Simulation summary

| Formula | Space group | Theory | Result |
|---|---|---|---|
| LaCuSb2 | P4/nmm | r2SCAN+rVV10 | 5d-projected electron count per La site in the occupied bands 2.3; lanthanum 5d band centre (filled states only, Fermi level at zero) -2.66 eV; 4f-projected electron count per La site in the occupied bands 0.2; lanthanum 4f band centre (filled states only, Fermi level at zero) -1.52 eV; 3d-projected electron count per Cu site in the occupied bands 9.8; copper 3d band centre (filled states only, Fermi level at zero) -3.06 eV |
| Tl2CeU3O12 | R-3m | r²SCAN | 4f-projected electron count per Ce site in the occupied bands 0.9; occupied Ce 4f band centre relative to the VBM -1.26 eV; 6d-projected electron count per U site in the occupied bands 1.6; occupied U 6d band centre relative to the VBM -3.07 eV; 5f-projected electron count per U site in the occupied bands 2.4; occupied U 5f band centre relative to the VBM -1.74 eV |
| PbIn₂I₆ | R3 | r2SCAN+rVV10 | 5p-projected electron count per I site in the occupied bands 5.2; occupied I 5p band centre relative to the VBM -2.00 eV |
| YAu₂Zn₂Ga₂ | R3̄m | r²SCAN | 4s-projected electron count per Ga site in the occupied bands 1.3; gallium 4s band centre (filled states only, Fermi level at zero) -6.86 eV; 4p-projected electron count per Ga site in the occupied bands 2.9; gallium 4p band centre (filled states only, Fermi level at zero) -3.08 eV |
| BaPt₂Ga₂ | Fddd | r²SCAN | 4p-projected electron count per Ga site in the occupied bands 2.3; gallium 4p band centre (filled states only, Fermi level at zero) -3.14 eV |
| CaPt₅P₂ | Immm | r²SCAN | 5d-projected electron count per Pt site in the occupied bands 8.9; platinum 5d band centre (filled states only, Fermi level at zero) -3.89 eV; 3p-projected electron count per P site in the occupied bands 3.6; phosphorus 3p band centre (filled states only, Fermi level at zero) -5.91 eV |
| K₂Co(HPO₃)₂·2H₂O | C2/m | r2SCAN+U | 3p-projected electron count per P site in the occupied bands 1.4; occupied P 3p band centre relative to the VBM -5.76 eV; 2p-projected electron count per O site in the occupied bands 5.1; occupied O 2p band centre relative to the VBM -3.56 eV |
| La5Pt2As | I4/mcm | r²SCAN | 4s-projected electron count per As site in the occupied bands 1.6; arsenic 4s band centre (filled states only, Fermi level at zero) -10.77 eV; 4p-projected electron count per As site in the occupied bands 3.8; arsenic 4p band centre (filled states only, Fermi level at zero) -2.83 eV |
| Ba3Cd2As4 | C2/m | r2SCAN+rVV10 | 4p-projected electron count per As site in the occupied bands 4.6; arsenic 4p band centre (filled states only, Fermi level at zero) -2.13 eV |
| C₁₂H₁₀AgN₃O₅ | C2 | r2SCAN+rVV10 | 2p-projected electron count per N site in the occupied bands 2.8; occupied N 2p band centre relative to the VBM -5.71 eV; 1s-projected electron count per H site in the occupied bands 0.7; occupied H 1s band centre relative to the VBM -6.48 eV |
| HgCdCl4 | C2/m | r2SCAN+rVV10 | 5d-projected electron count per Hg site in the occupied bands 10; occupied Hg 5d band centre relative to the VBM -5.09 eV; 4d-projected electron count per Cd site in the occupied bands 10; occupied Cd 4d band centre relative to the VBM -6.72 eV; 3p-projected electron count per Cl site in the occupied bands 5.6; occupied Cl 3p band centre relative to the VBM -1.70 eV |
| Hf₈Zr₃ | R3̄m | r²SCAN | 5d-projected electron count per Hf site in the occupied bands 3.0; hafnium 5d band centre (filled states only, Fermi level at zero) -1.51 eV; 4d-projected electron count per Zr site in the occupied bands 3.1; zirconium 4d band centre (filled states only, Fermi level at zero) -1.44 eV |
| ZnGeN₂ | P2₁/c | r²SCAN | 3d-projected electron count per Zn site in the occupied bands 10; occupied Zn 3d band centre relative to the VBM -5.17 eV; 4s-projected electron count per Ge site in the occupied bands 0.9; occupied Ge 4s band centre relative to the VBM -9.78 eV; 4p-projected electron count per Ge site in the occupied bands 1.2; occupied Ge 4p band centre relative to the VBM -4.31 eV |
| Fr₂ThBr₆ | Fm3̄m | r2SCAN+rVV10 | 6d-projected electron count per Th site in the occupied bands 2.2; 5f-projected electron count per Th site in the occupied bands 0.6; occupied Th 5f band centre relative to the VBM -0.63 eV; 4p-projected electron count per Br site in the occupied bands 5.4; occupied Br 4p band centre relative to the VBM -1.01 eV |
| ScCoPtSn | F4̄3m | r²SCAN | 3d-projected electron count per Sc site in the occupied bands 2.0; scandium 3d band centre (filled states only, Fermi level at zero) -2.78 eV; 3d-projected electron count per Co site in the occupied bands 7.8; cobalt 3d band centre (filled states only, Fermi level at zero) -2.52 eV; 5d-projected electron count per Pt site in the occupied bands 9.0; platinum 5d band centre (filled states only, Fermi level at zero) -4.21 eV |
| La₂Ni₄AsP₃ | P4̄m2 | r²SCAN | 5d-projected electron count per La site in the occupied bands 2.4; 4f-projected electron count per La site in the occupied bands 0.2; lanthanum 4f band centre (filled states only, Fermi level at zero) -2.15 eV; 3d-projected electron count per Ni site in the occupied bands 8.9; nickel 3d band centre (filled states only, Fermi level at zero) -2.21 eV; 4s-projected electron count per As site in the occupied bands 1.5 |